Computed values

[DFT (r2SCAN)] cubic CdS (F-43m, #216) (remark: signs depend on the cell's orientation): ionic Pockels coefficient r41 = -1.23 pm/V
[r²SCAN and r²SCAN+rVV10] GeTe2 (I-42d, #122) (remark: signs depend on the cell's orientation): ionic Pockels coefficient r41 = -6.26 pm/V, ionic Pockels coefficient r63 = -0.30 pm/V
[DFT (r2SCAN)] ScSnTaO6 (P42nm) (remark: signs depend on the cell's orientation): ionic Pockels coefficient r33 = 2.71 pm/V, ionic Pockels coefficient r13 = 0.16 pm/V, ionic Pockels coefficient r51 = -0.08 pm/V
[DFT (r2SCAN)] zinc beryllium selenide ZnBeSe2 (Pmc21, #26) (remark: signs depend on the cell's orientation): ionic Pockels coefficient r33 = 0.30 pm/V, ionic Pockels coefficient r23 = 0.03 pm/V, ionic Pockels coefficient r42 = -0.07 pm/V, ionic Pockels coefficient r51 = 0.03 pm/V, ionic Pockels coefficient r13 = -0.14 pm/V
[r²SCAN and r²SCAN+rVV10] strontium selenide SrSe3 (P-421m, #113) (remark: signs depend on the cell's orientation): ionic Pockels coefficient r63 = 1.17 pm/V, ionic Pockels coefficient r41 = -0.03 pm/V
[r²SCAN and r²SCAN+rVV10] Ag2SiSe3 (Cmc21, #36) (remark: signs depend on the cell's orientation): ionic Pockels coefficient r51 = 2.20 pm/V, ionic Pockels coefficient r13 = 1.27 pm/V, ionic Pockels coefficient r33 = -1.50 pm/V, ionic Pockels coefficient r23 = 0.98 pm/V, ionic Pockels coefficient r42 = 0.39 pm/V
[DFT (r2SCAN)] Bi4V2O11 (Cm) (remark: signs depend on the cell's orientation): ionic Pockels coefficient r11 = -8.59 pm/V, ionic Pockels coefficient r62 = -6.37 pm/V, ionic Pockels coefficient r33 = 5.77 pm/V, ionic Pockels coefficient r21 = -5.28 pm/V, ionic Pockels coefficient r42 = 4.68 pm/V, ionic Pockels coefficient r31 = -2.42 pm/V
[DFT (r2SCAN)] yttrium scandium oxide Y3ScO6 (Cmc21, #36) (remark: signs depend on the cell's orientation): ionic Pockels coefficient r33 = 3.47 pm/V, ionic Pockels coefficient r13 = -1.97 pm/V, ionic Pockels coefficient r51 = -0.46 pm/V, ionic Pockels coefficient r42 = -0.48 pm/V, ionic Pockels coefficient r23 = -0.43 pm/V